{"compound": "BaZn2F6", "space_group": "P63/mcm", "method": "DFT (r2SCAN)", "volume of the unit cell (18 atoms) [Å³]": 277.4}
{"compound": "CeCoGe3", "space_group": "Fmm2", "method": "SOGGA11", "conventional cell volume (20 atoms) [Å³]": 369.2}
{"compound": "Y8CoAu2", "space_group": "C2/m", "method": "DFT-PBEsol", "unit-cell volume (22 atoms) [Å³]": 554.1, "volume per atom [Å³]": 25.19}
{"compound": "ordered Hg0.4Zn0.6S", "space_group": "Imm2", "method": "DFT (r2SCAN)", "unit cell volume (20 atoms) [Å³]": 437.6}
{"compound": "LaGe", "space_group": "Pnma", "method": "SevenNet-l3i5 (machine-learned potential)", "unit cell volume [Å³]": 216.8, "number of formula units Z": 4}
{"compound": "NaSbTe2", "space_group": "R-3m", "method": "DFT-PBEsol", "unit cell volume (hexagonal axes) [Å³]": 370.4, "number of formula units Z": 3}
{"compound": "Sn3Pb2Si3", "space_group": "P3m1", "method": "MS2", "conventional cell volume [Å³]": 243.5, "number of formula units Z": 1}
{"compound": "PdSiF6", "space_group": "R-3m", "method": "PET-MAD-S 1.6 (machine-learned potential)", "cell volume V (hexagonal axes) [Å³]": 545.7, "number of atoms in the cell": 24}
{"compound": "FePdNi3", "space_group": "P-1", "method": "PET-OMat-S (machine-learned potential)", "cell volume V [Å³]": 119.8, "number of formula units Z": 2}
{"compound": "RhAsSe", "space_group": "P213", "method": "PET-OMAD-S (machine-learned potential)", "unit cell volume (Z = 4) [Å³]": 207.7}
{"compound": "Sc3C2", "space_group": "R-3m", "method": "DFT (r2SCAN)", "cell volume V (hexagonal axes) [Å³]": 252.5, "number of atoms in the cell": 15}
{"compound": "Ca2ZrPbO6", "space_group": "P21/c", "method": "SevenNet-0 (machine-learned potential)", "unit-cell volume (20 atoms) [Å³]": 274.8}